Calculated properties

Crystal & Space group & Case & measured & Method & Remark & Result \\
\hline
Ag3 Nb1 S2 Se1 Te1 & Cm & (001) plane strained biaxially by +2%, remaining dimensions unchanged & - & r2SCAN+D3(BJ)-ATM & - & average ε$_{∞}$ 5.202; zero-frequency electronic refractive index (directional average) 2.281 \\
Cs2CaBrClI2 & Immm & - & - & r2SCAN meta-GGA & - & average ε$_{∞}$ 2.859; zero-frequency electronic refractive index (directional average) 1.691 \\
ordered Lu$_{2}$Si$_{0.5}$Ge$_{1.5}$O$_{7}$ & R$\bar{3}$m & - & - & r2SCAN meta-GGA & - & average ε$_{∞}$ 4.030; zero-frequency electronic refractive index (directional average) 2.007; birefringence n$_{∥}$ − n$_{⊥}$ relative to the optic axis 0.016 \\
CsRb2Au3Bi2 & R-3m & - & - & r2SCAN meta-GGA & - & average ε$_{∞}$ 8.601; zero-frequency electronic refractive index (directional average) 2.933 \\
Ag1 Ba2 I6 Tl1 & R3 & lattice parameters set to KBa$_{2}$TlI$_{6}$ values & - & r2SCAN meta-GGA & - & average ε$_{∞}$ 3.439; zero-frequency electronic refractive index (directional average) 1.854; birefringence n$_{∥}$ − n$_{⊥}$ relative to the optic axis -0.019 \\
cotunnite-type calcium chloride & - & - & CaCl2 (phase not stated): refractive index 1.52 (orthorhombic) & r2SCAN meta-GGA & - & average ε$_{∞}$ 3.171; zero-frequency electronic refractive index (directional average) 1.781 \\
Be1 Cd1 Te4 Zn2 & P$\bar{4}$2m & - & - & PBEsol+U & - & average ε$_{∞}$ 8.449; zero-frequency electronic refractive index (directional average) 2.907 \\
ScSnIO6 & P312 & - & - & GGA-PBEsol & doubtful & average ε$_{∞}$ 6.080; zero-frequency electronic refractive index (directional average) 2.466 \\
Ca3ZnO4 & Cmmm & - & - & GGA-PBEsol & - & average ε$_{∞}$ 4.262; zero-frequency electronic refractive index (directional average) 2.064 \\
O1 S3 Si2 & C2 & - & - & r2SCAN+D3(BJ)-ATM & - & average ε$_{∞}$ 4.176; zero-frequency electronic refractive index (directional average) 2.043 \\
Rb2HfCl6 & R-3 & - & - & GGA-PBEsol & - & average ε$_{∞}$ 2.991; zero-frequency electronic refractive index (directional average) 1.730; birefringence n$_{∥}$ − n$_{⊥}$ relative to the optic axis 0.000 \\
In1 O3 Sc1 & Pmn2$_{1}$ & - & - & r2SCAN meta-GGA & - & average ε$_{∞}$ 5.023; zero-frequency electronic refractive index (directional average) 2.241 \\
Au1 Cu1 Rb2 Se2 & C2/m & ε_[100] = -1%, uniaxial & - & r2SCAN+D3(BJ) & - & average ε$_{∞}$ 4.441; zero-frequency electronic refractive index (directional average) 2.107 \\
BaPbBO3Br & P3 & - & - & DFT-LDA & - & average ε$_{∞}$ 3.379; zero-frequency electronic refractive index (directional average) 1.838; birefringence n$_{∥}$ − n$_{⊥}$ relative to the optic axis -0.020 \\
F6 Ge1 Li1 Na1 & P312 & - & - & AK13 & - & average ε$_{∞}$ 1.786; zero-frequency electronic refractive index (directional average) 1.336; birefringence n$_{∥}$ − n$_{⊥}$ relative to the optic axis -0.022 \\
Br2 Cl1 I3 Rb2 Zr1 & Cm & ε_[001] = +3%, uniaxial & - & r2SCAN+D3(BJ) & - & average ε$_{∞}$ 3.411; zero-frequency electronic refractive index (directional average) 1.847 \\
Bi1 In1 O2 S1 & P4mm & - & - & DFT-LDA & - & average ε$_{∞}$ 7.108; zero-frequency electronic refractive index (directional average) 2.666; birefringence n$_{∥}$ − n$_{⊥}$ relative to the optic axis -0.254; lowest zone-centre optic mode frequency (negative when imaginary) 81.10 cm-1 \\
O6 Sb1 Sc1 Sr2 & R$\bar{3}$ & - & - & GGA-PBEsol & - & average ε$_{∞}$ 4.283; zero-frequency electronic refractive index (directional average) 2.070; birefringence n$_{∥}$ − n$_{⊥}$ relative to the optic axis -0.021 \\
NaLaSn2O6 & R3 & - & - & GGA-PBEsol & - & average ε$_{∞}$ 4.610; zero-frequency electronic refractive index (directional average) 2.147; birefringence n$_{∥}$ − n$_{⊥}$ relative to the optic axis -0.040 \\
orthorhombic barium disilicide & - & ε_[010] = -1%, uniaxial & - & r2SCAN meta-GGA & doubtful & average ε$_{∞}$ 10.32; zero-frequency electronic refractive index (directional average) 3.213 \\
Cs2PoI6 & Fm-3m & - & - & r2SCAN meta-GGA & - & average ε$_{∞}$ 4.491; zero-frequency electronic refractive index (directional average) 2.119; birefringence n$_{∥}$ − n$_{⊥}$ relative to the optic axis 0.000 \\
Bi1 Br1 Cl5 In1 Rb2 & P1 & - & - & GGA-PBEsol & - & average ε$_{∞}$ 4.238; zero-frequency electronic refractive index (directional average) 2.059 \\
Br5 Cs1 Mg1 Rb2 & Immm & - & - & PBEsol+D3(BJ) & - & average ε$_{∞}$ 2.831; zero-frequency electronic refractive index (directional average) 1.683 \\
As1 O8 Sr3 V1 & R3m & - & - & r2SCAN+D3(BJ)-ATM & - & average ε$_{∞}$ 3.391; zero-frequency electronic refractive index (directional average) 1.841; birefringence n$_{∥}$ − n$_{⊥}$ relative to the optic axis 0.014 \\
BaSrCa4P4 & C2/m & - & - & GGA-PBEsol & - & average ε$_{∞}$ 6.988; zero-frequency electronic refractive index (directional average) 2.644 \\
F6 Pb1 Zn1 & R$\bar{3}$ & - & - & DFT-LDA & - & average ε$_{∞}$ 2.905; zero-frequency electronic refractive index (directional average) 1.704 \\
InAl5As3P3 & P3m1 & - & - & GGA-PBEsol & doubtful & average ε$_{∞}$ 9.453; zero-frequency electronic refractive index (directional average) 3.075 \\
Rb2NaRhI5Br & Cm & - & - & GGA-PBEsol & - & average ε$_{∞}$ 4.075; zero-frequency electronic refractive index (directional average) 2.019 \\
Cd1 O3 Pb1 & R$\bar{3}$ & lattice parameters set to CdSnO$_{3}$ values & - & r2SCAN meta-GGA & doubtful & average ε$_{∞}$ 5.512; zero-frequency electronic refractive index (directional average) 2.348 \\
ordered Zn$_{0.5}$Cd$_{0.5}$SiAs$_{2}$ & I$\bar{4}$ & - & - & GGA-PBEsol & doubtful & average ε$_{∞}$ 13.73; average κ$_{L}$ at 300 K 9.723 W/(m K); κ$_{L}$ (⊥ c, 300 K) 10.07 W/(m K); phonon thermal conductivity along the c-axis at 300 K 9.021 W/(m K); average lattice thermal conductivity of the isotopically pure crystal at 300 K 9.954 W/(m K); zero-frequency electronic refractive index (directional average) 3.706 \\
CsRbGeBr4 & I4mm & -2% biaxial strain in the (110) plane & - & r2SCAN meta-GGA & doubtful & average ε$_{∞}$ 4.697; zero-frequency electronic refractive index (directional average) 2.167 \\
BeZn3Se4 & P-43m & - & - & r2SCAN+D4 & - & average ε$_{∞}$ 6.171; zero-frequency electronic refractive index (directional average) 2.484; birefringence n$_{∥}$ − n$_{⊥}$ relative to the optic axis 0.000 \\